Calculated properties

crystal, space group, case, method, Tr(κph)/3 at room temperature at the HSE06 level [W/(m K)], LTC in the most thermally resistive direction at room temperature from the phonon Boltzmann equation at the HSE06 level [W/(m K)], HSE06 Boltzmann-transport lattice thermal conductivity anisotropy (highest/lowest direction) at room temperature, HSE06-BTE average phonon linewidth normalized by frequency at room temperature [%], "coherence fraction κC/κL at room temperature (HSE06, BTE) [%]"
ScNiAs, F-43m, temperature: 300, Boltzmann equation in the hybrid HSE06, 17.2, 17.21, 1.00, 0.43, 0.37
CdInPS, "R3m, rhombohedral", temperature: 300, Boltzmann equation in the hybrid HSE06, 20.1, 19.76, 1.03, 0.60, 0.25